DFT results

Crystal, Space group, Method, Result
hexagonal LaNiZn, "P-62m, no. 189", PBEsol+DMFT, Sommerfeld coefficient γ 6.066 mJ/(mol K²)
TiTaCrRh, P4mm, r2SCAN, ΔE_hull 53 meV per atom; E_coh 5.76 eV per atom; N(EF) 0.38 per eV per atom; Sommerfeld constant without mass enhancement 3.60 mJ/(mol K²); ρ 10.86 g/cm3; SOC-corrected formation energy -0.375 eV per atom
tetragonal Nb2NiPd, "P4/mmm, no. 123", r2SCAN, ΔE_hull 62 meV per atom; E_coh 5.63 eV per atom; N(EF) 0.91 per eV per atom; Sommerfeld constant without mass enhancement 8.56 mJ/(mol K²); ρ 9.67 g/cm3
Rh3PtCu4, P2/m, PBEsol+DMFT, Sommerfeld coefficient γ 18.696 mJ/(mol K²)